Task: estimate the r2SCAN+rVV10 result for BiCsSr (space group P4/nmm).
Answer: hole effective mass in the ab plane 2.3 m₀ and m*_h,∥c 1.0 m₀